Calculated properties

| formula | symmetry | case | functional | remark | result |
|---|---|---|---|---|---|
| orthorhombic Bi2 Mg1 O5 | Pbca, no. 61 | - | the study of doping limits (r2SCAN, against HSE06's band edges) | - | depth of the n-type pinning level below the bottom of the conduction band -0.43 eV; VBM-referenced Fermi energy at the hole-doping limit 0.64 eV |
| orthorhombic P3 Si1 Sn1 | Pnma, no. 62 | - | r2SCAN + SOC | The undoped crystal's own electrons and holes change the coefficient by 10 μV/K or more up to 10²¹ per cm³ at 300 K, up to 10²¹ at 600 K and up to 10²¹ at 900 K, and the second set's often at heavier doping and lower temperature too. Those values, of which some even have their sign reversed, hang on the overlap, and on giving electrons and holes the same relaxation time. r2SCAN can close a real gap. HSE06 gives these bands no gap | ratio of c-axis electrical conductivity to relaxation time at 300 K without doping 140 ×10¹⁸ per Ω m s; ratio of c-axis electrical conductivity to relaxation time at 600 K without doping 140 ×10¹⁸ per Ω m s; ratio of c-axis electrical conductivity to relaxation time at 900 K without doping 140 ×10¹⁸ per Ω m s |
| Rb2UTaS6 | R-3m | - | r2SCAN+rVV10 | - | energy above the convex hull 44 meV per atom; cohesion energy 4.89 eV/atom; density 4.86 g/cm^3; formation energy per atom including spin-orbit coupling -1.450 eV/atom |
| monoclinic Ag1 Cd1 O5 Pu1 | C2/c, no. 15 | - | r2SCAN+U | - | average Bader volume of Ag 19.6 Å³; average Bader volume of Cd 18.0 Å³; average Bader volume of Pu 13.3 Å³; average Bader volume of O 14.6 Å³ |
| monoclinic Cl1 I2 Y2 | C2/m, no. 12 | - | r2SCAN+rVV10 | - | Vzz(Cl) -1.54 ×10²¹ V/m²; EFG asymmetry parameter η at the Cl site 0.59; Cl quadrupolar coupling magnitude 3.04 MHz; Cl NQR frequency ν_NQR (highest line) 1.61 MHz |
| HfTaSnSe6 | P3m1 | V substituting for Ta, 1 in 4 | LDA | doubtful: it includes the strain energy of another functional's geometry | substitutional energy 0.09 eV |
| Ti2WSn | P4/mmm | - | r²SCAN | - | n(Ti 3d) per atom summed over filled states 3.0; titanium 3d band centre (filled states only, Fermi level at zero) -1.79 eV; n(W 5d) per atom summed over filled states 5.1; tungsten 5d band centre (filled states only, Fermi level at zero) -1.88 eV; n(Sn 5s) per atom summed over filled states 1.3; tin 5s band centre (filled states only, Fermi level at zero) -8.70 eV |
| trigonal C2 Ta1 Zr2 | P-3m1, no. 164 | - | linear response in PBEsol | - | electron-phonon interaction constant λ 0.37 |
| triclinic Ca(H2PO4)2·H2O | P-1, no. 2 | - | r2SCAN+rVV10 | - | average Ca vibrational frequency ωav 217 cm-1; average H vibrational frequency ωav 1636 cm-1; average P vibrational frequency ωav 634 cm-1; average O vibrational frequency ωav 489 cm-1 |
| monoclinic Ac2 O6 Tc1 | P21/c, no. 14 | - | r²SCAN | - | nearest-neighbour bond length d(Tc–O) 1.88 Å; nearest-neighbour bond length d(Ac–O) 2.49 Å |
| a-Zn0.79Si0.21O1.21 | - | - | r2SCAN+rVV10 | a learned potential made the glass; this method failed its lab check; its conductivities tend to be low | kAF (T = 300 K) 0.674 W/(m K); thermal diffusivity (300 K) 0.268 mm²/s |
| orthorhombic B3 Co1 Hf1 | Cmcm, no. 63 | - | r²SCAN | - | G 210 GPa; Young's modulus (Y) 499 GPa; Poisson's ratio 0.19; density 9.87 g/cm^3; hydrostatic bulk modulus 267 GPa; A^U 0.06 |
| bcc Na(110)/vacancy-ordered double perovskite Cs2ZrCl6(110) interface | - | - | r2SCAN+rVV10 | this method failed a lab check: work of separation | ideal work of separation (W_sep) 0.302 J/m2 |
| tetragonal In2 Pt1 Rh1 | P4/mmm, no. 123 | - | r²SCAN | - | ρλ product along the least favorable axis 16.9 ×10⁻¹⁶ Ω m² |
| trigonal F6 Ni2 Pd1 | P-31m, no. 162 | temperature: 600 K | r2SCAN+U | - | percentage ratio of third-order to harmonic forces under classical thermal sampling 29; percentage of the inverse lifetime of heat-carrying phonons due to four-phonon collisions 12; coherence contribution to lattice thermal conductivity in percent 8 |
| NaDy(SO4)2·H2O | P3121 | - | r²SCAN | - | n(Dy 5d) per atom summed over filled states 1.2; centre of gravity of the occupied Dy 5d states with respect to the top of the valence band -3.87 eV; n(H 1s) per atom summed over filled states 0.3; centre of gravity of the occupied H 1s states with respect to the top of the valence band -6.60 eV; n(S 3p) per atom summed over filled states 1.2; centre of gravity of the occupied S 3p states with respect to the top of the valence band -5.99 eV |
| monoclinic Cl6 K5 Na1 | C2/m, no. 12 | - | r2SCAN + SOC | - | VB spin splitting 0.00 meV; valence-band spin-splitting coefficient α 0.00 eV Å; spin-orbit-induced spin splitting in the conduction band 0.00 meV; coefficient α of the linear-in-k spin splitting in the conduction band 0.00 eV Å |
| tetragonal La1 Sc3 Zn2 | P4/mmm, no. 123 | - | r²SCAN | - | C11 101 GPa; C12 33.2 GPa; C13 40.3 GPa; C33 83.3 GPa; C44 51.1 GPa; C66 49.5 GPa |
| LaYNi2Ge2 | P-3m1 | - | r²SCAN | - | free-carrier plasma frequency 4.08 eV; vF,rms 3.75 ×10⁵ m/s; ρ0 × λ 12.8 ×10⁻¹⁶ Ω m²; smallest principal plasma frequency 2.96 eV; largest principal plasma frequency 4.54 eV; figure of merit ρλ along the optimal transport axis 11.6 ×10⁻¹⁶ Ω m² |
| orthorhombic Pd2 Y1 Zn10 | Fmmm, no. 69 | - | r²SCAN | - | ρλ product along the least favorable axis 12.2 ×10⁻¹⁶ Ω m² |
| monoclinic Br4 Cs1 Hg1 In1 | C2/m, no. 12 | - | r2SCAN+rVV10 | - | energy above the convex hull 91 meV per atom; cohesion energy 2.57 eV/atom; density 4.77 g/cm^3; formation energy per atom including spin-orbit coupling -1.111 eV/atom |
| monoclinic Hf1 I4 | C2/c, no. 15 | - | r2SCAN+rVV10 | - | Vzz(Hf) -6.26 ×10²¹ V/m²; EFG asymmetry parameter η at the Hf site 0.55; Hf quadrupolar coupling magnitude 510 MHz; Hf NQR frequency ν_NQR (highest line) 106 MHz |
| triclinic C15H18N2 | P-1, no. 2 | - | r2SCAN+rVV10 | - | average Bader volume of C 10.1 Å³; average Bader volume of H 6.6 Å³; average Bader volume of N 13.6 Å³ |
| Co2V2Se3S3 | Pm | 1 + 1 superlattice | PBEsol+DMFT | - | computed E_gap 0.00 eV |